crystal  space group  theory  result
VNiSi  F-43m  LAK  unit-cell volume 166.5 Å³; number of formula units Z 4; volume per atom 13.87 Å³
YCoRuP2  F222  DFT-HSE06  cell volume (20 atoms) 285.7 Å³
Li2Al  Cmmm  r²SCAN+rVV10  cell volume V 195.3 Å³; number of formula units Z 4
Ga2AlB2Sb5  R3m  DFT-r2SCAN  volume of the unit cell (hexagonal axes) 736.1 Å³; number of formula units Z 3
Eu2O2(CN2)  P-3m1  DFT-r2SCAN  volume of the unit cell (Z = 1) 103.2 Å³
Ba2BiInS5  Cmc21  vdW-DF3-opt2  volume of the conventional unit cell (Z = 4) 971.3 Å³
Ti3Hg  Pm-3m  DFT-PBEsol  unit cell volume (Z = 1) 67.81 Å³; volume per atom 16.95 Å³
Sc3InAl2N6  Cm  DFT-r2SCAN  conventional cell volume 318.5 Å³; number of formula units Z 2
Li2TaO2  P-3m1  PET-OMAD-S (machine-learned potential)  conventional cell volume 44.34 Å³; number of atoms in the cell 5
SrSnS3  Pm-3m  DFT-r2SCAN  cell volume V 125.3 Å³; number of formula units Z 1
Bi3Sb2Te  P-3m1  DFT-r2SCAN  volume of the unit cell (6 atoms) 195.5 Å³
fergusonite LuNbO4  -  DFT-r2SCAN  volume of the unit cell (Z = 4) 284.6 Å³